Calculated properties

Crystal, Symmetry, Method, Result
monoclinic Tl2BiNpS4, No. 10, r2SCAN+rVV10, atomization energy per atom 4.05 eV/atom; volumetric mass density 7.55 g/cm3
tetragonal Be2Am2GeO7, No. 113, r²SCAN, atomization energy per atom 5.83 eV/atom; volumetric mass density 8.17 g/cm3; formation energy per atom including spin-orbit coupling -2.859 eV/atom